β-cristobalite SiO2 (#122), +2.25% biaxial strain parallel to (001) | GW (G₀W₀@PBE) | theoretical band-gap energy: 8.89 eV; vs observed: unstrained SiO2 (phase not stated): band gap 9.0 eV (indirect)